When a crystal of germanium grown at 700 °C with gallium impurities at a density of 10^18.5 cm⁻³ is calculated with VASP (PBEsol with hybrid band edges), the decimal logarithm of the hole number density per cubic centimetre is 18.50, the log₁₀(solubility/cm⁻³) is 20.49 and the supersaturation of the dopant is -0.877 eV.
When 4H-SiC, doped with 10^20.3 cm⁻³ Al, grown at 2100 °C with anion share 0.9 and 10^−1 bar of hydrogen is calculated with VASP (PBEsol with hybrid band edges) (remark: hydrogen from H2 or its compound with the anion, whichever gives it the lower chemical potential), the decimal logarithm of the hole number density per cubic centimetre is 17.87, the acceptor energy level is 0.354 eV, the log₁₀(solubility/cm⁻³) is 20.22 and the supersaturation of the dopant is 0.0602 eV.
When beryllium-doped BP with a dopant concentration of 10^18.82 cm⁻³, annealed at 700 °C after growth at 1100 °C, an anion share of 0.3 and a hydrogen partial pressure of 10^−1 bar is calculated with HSE (25% exact exchange, 33% in cubic BN) defect energies in mass action, the decimal logarithm of the hole number density per cubic centimetre is 18.52, the compensating charge density (log10 of the value in cm⁻³) is 13.05, the log₁₀(solubility/cm⁻³) is 19.06 and the supersaturation of the dopant is -0.132 eV.
We ran our DFT code (r²SCAN) on CuGaO2, doped with 10^19.65 cm⁻³ Mg, grown at 600 °C with anion share 0.67 and copper share 1 and found that its decimal logarithm of the hole number density per cubic centimetre is 18.90, its acceptor energy level is 0.452 eV and its supersaturation of the dopant is -0.633 eV.
When a crystal of silicon grown at 1000 °C with gallium impurities at a density of 10^19 cm⁻³ is calculated with VASP (PBEsol with hybrid band edges), the decimal logarithm of the hole number density per cubic centimetre is 19.00, the acceptor energy level is 0.0431 eV, the compensating charge density (log10 of the value in cm⁻³) is 13.07, the log₁₀(solubility/cm⁻³) is 19.69 and the supersaturation of the dopant is -0.308 eV.
When AlAs, doped with 10^19.83 cm⁻³ Be, grown at 875 °C with anion share 0.6 is calculated with VASP (PBEsol with hybrid band edges), the decimal logarithm of the hole number density per cubic centimetre is 18.63, the acceptor energy level is 0.0690 eV and the supersaturation of the dopant is 0.0320 eV.
We ran HSE (33% exact exchange) defect energies in mass action on lithium-doped CuI containing 20 mol% CuBr, with a dopant concentration of 10^16.5 cm⁻³, grown at 350 °C and anion share 0.81 and found that its decimal logarithm of the hole number density per cubic centimetre is 20.15 and its compensating charge density (log10 of the value in cm⁻³) is 14.
We ran HSE (33% exact exchange) defect energies in mass action on magnesium-doped GaP with a dopant concentration of 10^17.35 cm⁻³, grown at 1000 °C and anion share 0.75 and found that its decimal logarithm of the hole number density per cubic centimetre is 17.31.
We ran HSE06 defect energies in mass action on WS2, doped with 10^20.62 cm⁻³ Ta, grown at 1100 °C with anion share 0.65 and found that its decimal logarithm of the hole number density per cubic centimetre is 20.62 and its supersaturation of the dopant is -0.0962 eV.
We ran HSE06 defect energies in mass action on niobium-doped MoS$_2$ with a dopant concentration of 10^19 cm⁻³, grown at 700 °C and anion share 0.6 and found that its decimal logarithm of the hole number density per cubic centimetre is 17.91 and its supersaturation of the dopant is -0.526 eV.
We ran our DFT code (r²SCAN) on zinc-doped InP with a dopant concentration of 10^16.72 cm⁻³, grown at 850 °C and anion share 0.48 and found that its decimal logarithm of the hole number density per cubic centimetre is 16.71, its acceptor energy level is 0.0331 eV, its log₁₀(solubility/cm⁻³) is 19.77 and its supersaturation of the dopant is -1.03 eV.
When thallium-doped SnS with a dopant concentration of 10^19 cm⁻³, grown at 430 °C and anion share 0.5 is calculated with VASP (PBEsol with hybrid band edges), the decimal logarithm of the hole number density per cubic centimetre is 19.00 and the compensating charge density (log10 of the value in cm⁻³) is 13.99.
When zinc-doped GaSb with a dopant concentration of 10^19.26 cm⁻³, annealed at 350 °C after growth at 415 °C, an anion share of 0.55 and a hydrogen partial pressure of 10^−4 bar is calculated with HSE (33% exact exchange) defect energies in mass action, the decimal logarithm of the hole number density per cubic centimetre is 19.26, the log₁₀(solubility/cm⁻³) is 20.29 and the supersaturation of the dopant is -0.412 eV.
We ran VASP (PBEsol) on GaSe, doped with 10^18.31 cm⁻³ Mg, grown at 620 °C with anion share 1 and found that its decimal logarithm of the hole number density per cubic centimetre is 18.08 and its compensating charge density (log10 of the value in cm⁻³) is 16.4.
When sodium-doped SnS with a dopant concentration of 10^20.11 cm⁻³, grown at 500 °C and anion share 1 is calculated with VASP (PBEsol with hybrid band edges), the decimal logarithm of the hole number density per cubic centimetre is 20.11, the acceptor energy level is 0.00140 eV, the compensating charge density (log10 of the value in cm⁻³) is 15.3, the log₁₀(solubility/cm⁻³) is 20.23 and the supersaturation of the dopant is -0.0488 eV.
When WS2 with 25% MoS2, doped with 10^17.5 cm⁻³ P, grown at 1025 °C with anion share 0.5 is calculated with VASP (PBEsol), the decimal logarithm of the hole number density per cubic centimetre is 17.19, the acceptor energy level is 0.107 eV and the supersaturation of the dopant is -0.476 eV.
We ran VASP (PBEsol with hybrid band edges) on titanium-doped MoS$_2$ containing 15 mol% WS$_2$, with a dopant concentration of 10^19.7 cm⁻³, grown at 650 °C and anion share 0.7 and found that its decimal logarithm of the hole number density per cubic centimetre is 17.08 and its log₁₀(solubility/cm⁻³) is 17.47.
When Ge with 43% Si, doped with 10^19.85 cm⁻³ Ga, grown at 900 °C is calculated with VASP (PBEsol with hybrid band edges), the decimal logarithm of the hole number density per cubic centimetre is 19.85, the acceptor energy level is 0.0232 eV, the compensating charge density (log10 of the value in cm⁻³) is 13.92 and the supersaturation of the dopant is -0.249 eV.
When GaAs with 40% GaP, doped with 10^18.7 cm⁻³ Be and 10^18 cm⁻³ N, grown at 600 °C with anion share 0.4 is calculated with VASP (PBEsol), the decimal logarithm of the hole number density per cubic centimetre is 18.70 and the supersaturation of the dopant is 0.740 eV.
We ran VASP (PBEsol with hybrid band edges) on 4H-SiC grown at T = 1525 °C with anion share 0.8 and doped with Ga to 10^18.5 cm^-3 and found that its decimal logarithm of the hole number density per cubic centimetre is 15.30, its acceptor energy level is 0.454 eV, its compensating charge density (log10 of the value in cm⁻³) is 15.13 and its supersaturation of the dopant is 0.334 eV.
When phosphorus-doped ZnTe with a dopant concentration of 10^17.75 cm⁻³, grown at 1000 °C and anion share 0.5 is calculated with VASP (PBEsol with hybrid band edges), the decimal logarithm of the hole number density per cubic centimetre is 17.71, the compensating charge density (log10 of the value in cm⁻³) is 14.61 and the supersaturation of the dopant is -0.686 eV.
When antimony-doped CdTe with a dopant concentration of 10^16.65 cm⁻³, grown at 800 °C and anion share 0.2 is calculated with our DFT code (r²SCAN), the decimal logarithm of the hole number density per cubic centimetre is 16.92, the compensating charge density (log10 of the value in cm⁻³) is 14.48 and the supersaturation of the dopant is -0.901 eV.
We ran HSE (33% exact exchange) defect energies in mass action on phosphorus-doped ZnTe with a dopant concentration of 10^19.66 cm⁻³, grown at 1000 °C and anion share 0.22 and found that its decimal logarithm of the hole number density per cubic centimetre is 19.62.
We ran VASP (PBEsol) on ZnTe doped with arsenic (10^20.6 cm⁻³) and chlorine (10^18.8 cm⁻³) at a growth temperature of 1000 °C and an anion share of 0.25 and found that its decimal logarithm of the hole number density per cubic centimetre is 20.59, its log₁₀(solubility/cm⁻³) is 20.47 and its supersaturation of the dopant is 0.0903 eV.
When GaP with 20% AlP, doped with 10^17.25 cm⁻³ Be, grown at 1000 °C with anion share 0.45 and 10^−1 bar of hydrogen, annealed at 550 °C is calculated with VASP (PBEsol), the decimal logarithm of the hole number density per cubic centimetre is 17.21, the acceptor energy level is 0.0476 eV, the compensating charge density (log10 of the value in cm⁻³) is 13.04 and the supersaturation of the dopant is -1.25 eV.
When CuBr with 35% CuI, doped with 10^17.9 cm⁻³ Li, grown at 230 °C with anion share 1 is calculated with VASP (PBEsol with hybrid band edges), the decimal logarithm of the hole number density per cubic centimetre is 17.86, the acceptor energy level is 0.207 eV and the compensating charge density (log10 of the value in cm⁻³) is 18.08.
When zinc-doped GaAs with a dopant concentration of 10^19.15 cm⁻³, grown at 600 °C and anion share 0.7 is calculated with VASP (PBEsol with hybrid band edges), the decimal logarithm of the hole number density per cubic centimetre is 19.15, the compensating charge density (log10 of the value in cm⁻³) is 15.94, the log₁₀(solubility/cm⁻³) is 19.73 and the supersaturation of the dopant is -0.208 eV.
When cadmium-doped GaAs with a dopant concentration of 10^17.3 cm⁻³, grown at 600 °C and anion share 0 is calculated with VASP (PBEsol with hybrid band edges), the decimal logarithm of the hole number density per cubic centimetre is 17.26, the acceptor energy level is 0.0272 eV and the supersaturation of the dopant is 0.0643 eV.
We ran HSE (25% exact exchange in Si, 33% in Ge) defect energies with mass action on a crystal of silicon grown at 1100 °C with boron impurities at a density of 10^20.07 cm⁻³ and found that its decimal logarithm of the hole number density per cubic centimetre is 20.07 and its supersaturation of the dopant is 0.306 eV.
We ran VASP (PBEsol with hybrid band edges) on CuI doped with lithium (10^15.1 cm⁻³) and cadmium (10^15 cm⁻³) at a growth temperature of 100 °C and an anion share of 0.75 and found that its decimal logarithm of the hole number density per cubic centimetre is 18.15, its acceptor energy level is 0.150 eV, its log₁₀(solubility/cm⁻³) is 20.87 and its supersaturation of the dopant is -0.239 eV.
We ran HSE (33% exact exchange) defect energies with PBEsol corrections in mass action on GaAs doped to 10^16.4 cm⁻³ with carbon and heat-treated at 400 °C following growth at 600 °C in 10^−1 bar of hydrogen with the anion chemical potential a fraction 0.2 of the way from the anion-poor to the anion-rich limit and found that its decimal logarithm of the hole number density per cubic centimetre is 16.39 and its compensating charge density (log10 of the value in cm⁻³) is 13.07.
When MoS$_2$–WS$_2$ alloy (50% WS$_2$) doped with Nb to 10^19.5 cm⁻³, grown at 925 °C, anion share 0.7 and a hydrogen partial pressure of 10^−3.5 bar, with a post-growth anneal at 425 °C is calculated with VASP (PBEsol with hybrid band edges) (remark: hydrogen from H2 or its compound with the anion, whichever gives it the lower chemical potential), the decimal logarithm of the hole number density per cubic centimetre is 18.29 and the supersaturation of the dopant is -0.523 eV.